Ta4Ga2N (P4/mmm), partner: MgO(001) by r2SCAN+rVV10 → work of adhesion to MgO(001) by r2SCAN+rVV10 2.65 J/m², wetting ratio with MgO(001) by r2SCAN+rVV10 0.52